First-principles data

ordered In₁.₅Ga₀.₅S₃ (space group R3), neutral indium interstitial, 30-atom host supercell; DFT (LDA) (remark: doubtful); net spin magnetisation per cell 0.001 μB; highest spin moment of any atom 0.000 μB
Al5GaN6 (space group P31m), C substituting for N (site 2 of 3), 5.56% C; DFT-PBEsol; net spin magnetisation per cell 1 μB; highest spin moment of any atom 0.538 μB
ordered Ge₁.₅Si₁.₅N₄ (space group P-6), neutral nitrogen vacancy (next to 1 Ge and 2 Si), 28-atom host supercell; DFT-PBEsol (remark: doubtful); net spin magnetisation per cell 0.389 μB; highest spin moment of any atom 0.022 μB
ordered Cd₀.₂₅Zn₀.₇₅O (space group P3m1), phosphorus at the oxygen position (site 3 of 8), on 1 of 24 sublattice sites; DFT-HSE06; net spin magnetisation per cell 1 μB; highest spin moment of any atom 0.296 μB